Compound & Space group & Theory & Conventional cell volume (36 atoms) [Å³] & Volume per atom [Å³] \\
\hline
Cu(NO3)2 & C2/c & DFT (r2SCAN) & 532.8 & 14.80 \\